{"compound": "rhombohedral Ge₃Si", "space_group": "R3m, No. 160", "method": "GFN1-xTB (tight binding)", "unit cell volume (hexagonal axes) [Å³]": 284.8, "number of formula units Z": 3}
{"compound": "monoclinic Li₂TiO₃", "space_group": "C2/c, No. 15", "method": "MACE-MPA-0 (machine-learned potential)", "unit cell volume (24 atoms) [Å³]": 215.3}